First-principles data

ZrNbO4 (C2/m) was studied in r2SCAN+rVV10, where its shear modulus equals 96 GPa and its Young's modulus equals 246 GPa.
rhombohedral Zn2SeS (R3m) was studied in DFT-HSE06, where its theoretical band gap equals 2.6 eV.
Within DFT-r2SCAN, F on O's site in amorphous Ga2O3 (mean over sites) (remark: the same calculation in HSE06 failed its lab check; a learned potential made the glass) is found to have a transition level above valence band (+1/-1) of 3.12 eV.
tetragonal VGaAsO (P4/nmm) was studied in DFT-r2SCAN, where its elastic constant (C11) equals 171 GPa, its elastic constant (C12) equals 104 GPa, its elastic constant (C13) equals 31.9 GPa, its elastic constant (C33) equals 79.3 GPa, its elastic constant (C44) equals 12.2 GPa and its elastic constant (C66) equals 50.1 GPa.